First-principles data

| formula | symmetry | functional | zero-frequency electronic refractive index | ε_inf | index of refraction at 589 nm | long-wavelength refractive-index anisotropy | refractive-index anisotropy at 589 nm | Abbe number |
|---|---|---|---|---|---|---|---|---|
| SbP₂O₇ | P2₁/c, No. 14 | r2SCAN shifted to the HSE06 gap | 1.70 | 2.90 | 1.73 | 0.021 | 0.024 | 44 |
| C₁₃H₁₁CoNO₆ | P1̄, No. 2 | r2SCAN+rVV10 shifted to the HSE06 gap | 1.76 | 3.10 | 1.80 | 0.398 | 0.441 | 26 |